Simulation summary

Task: estimate the GGA-PBEsol result for InAlPSb (P21/m).
Answer: lowest q = 0 optical phonon frequency ν$_{opt}$ (minus sign if imaginary) 19.24 cm^-1